We ran r²SCAN with HSE06 band edges on a F-on-O substitution in NbLi₇O₆ in R3 (site 9b, x/a = 0.05, y/b = 0.68, z/c = 0.1) (remark: further charges may be stable; The perfect crystal gains by a distortion that a defect or a carrier set off in another calculation, so it is probably unstable at 0 K, and these numbers are for the undistorted form) and found that its ε(+1/0) − Ev is 4.34 eV and its Ec − ε(+1/0) is 1.02 eV.

We ran HSE06 on a vacant In site in InMg₂AgS₄ in I4̄2m (remark: further charges may be stable) and found that its ε(+3/+1) − Ev is 0.22 eV, its Ec − ε(+3/+1) is 2.60 eV, its ε(+1/-1) − Ev is 1.57 eV, its Ec − ε(+1/-1) is 1.25 eV, its ε(-1/-3) − Ev is 2.35 eV and its Ec − ε(-1/-3) is 0.47 eV.